compound & space group & theory & remark & result \\
\hline
CN4S3 & P1 & r2SCAN+D4 & - & magnetic moment 0.00 μB per formula unit \\
ZrCuSiP & P4/nmm & DFT-PBE & - & magnetic moment per formula unit 0.00 μB \\
Mn2Ir4Al3 & I4/mmm & DFT-r2SCAN & - & magnetic moment per formula unit 0.00 μB \\
Ba2ThSb4 & R-3m & DFT-r2SCAN & - & total spin moment 0.00 μB per formula unit \\
ScTiO3 & R-3c & DFT-HSE06 & another spin order may be lower & magnetic moment 1.0 μB per formula unit \\
ZrRuO4 & P21/c & DFT-r2SCAN & - & total spin moment per formula unit 0.00 μB \\
ScMo2CN2 & P63/mmc & DFT-r2SCAN & - & total magnetic moment per formula unit 0.00 μB \\
beta-tantalum oxide nitride & P21/c & DFT-r2SCAN & - & net moment 0.00 μB/formula unit \\
Heusler MnCo2Sb & Fm-3m & DFT-PBE & - & total magnetic moment per formula unit 5.95 μB \\
Pb5Bi3 & Cmmm & r2SCAN+rVV10 & - & magnetic moment per formula unit 0.00 μB \\
Pb2MgTeO6 & R3 & DFT-r2SCAN & - & magnetic moment per formula unit 0.00 μB \\
MnPt2O6 & P-31m & rev-vdW-DF2 & other calculations of this phase find no net moment & total spin moment 3.00 μB per formula unit \\